YBiO4 (I41/a)
functional: GW (G0W0 from r2SCAN)
calculated least direct gap: 2.66 eV
quasiparticle weight at valence top: 0.71
quasiparticle weight at conduction bottom: 0.77
calculated band gap with spin-orbit coupling: 2.62 eV
calculated least direct gap with spin-orbit coupling: 2.69 eV

rhombohedral Ag1 C1 Sc2 (R3̄m, #166)
functional: r2SCAN meta-GGA
permittivity at 633 nm (ε1): 3.5
permittivity at 633 nm (ε2): 13

orthorhombic Rh5 Ta3 (Cmmm, #65)
functional: r2SCAN meta-GGA
remark: metallic, and in good metals electrons carry most of the heat
bulk over shear modulus: 2.70
longitudinal sound speed: 5.19 km/s
transverse sound speed: 2.59 km/s
mean sound speed: 2.90 km/s
Debye temperature: 349 K
minimum lattice thermal conductivity: 0.94 W/(m K)

rhombohedral La (lanthanum) (R3̄m, #166)
functional: r2SCAN meta-GGA
elastic constant (C11): 44.4 GPa
elastic constant (C12): 17.5 GPa
elastic constant (C13): 9.9 GPa
elastic constant (C33): 51.6 GPa
elastic constant (C44): 12.7 GPa
elastic constant (C14): 2.6 GPa

trigonal C1 Mo1 Ti1 (P31m, #157)
functional: MS1
remark: doubtful: it includes the strain energy of another functional's geometry
formation energy: -0.47 eV per atom

Nb5MnRh4 (P4/mmm)
functional: HSE06 hybrid DFT
volume: 15.2 Å³ per atom

orthorhombic Ga2 In3 Mg1 O8 (Imm2, #44)
functional: DFT (PBEsol)
longitudinal speed of sound in a polycrystal: 5.993 km/s
transverse speed of sound in a polycrystal: 2.969 km/s
elastic Debye temperature: 429.5 K

Al₂O₃-HfO₂-TiO₂ glass (molar ratio 49.3:31.3:19.4)
functional: r2SCAN meta-GGA
remark: a learned potential made the glass
static dielectric constant: 12.9